Q: What does r2SCAN give for USi3 [Pm-3m]?
A: The scattering efficiency of the strongest Raman line is 0 ×10⁻⁹ per cm per sr and the total Raman scattering efficiency is 0 ×10⁻⁹ per cm per sr.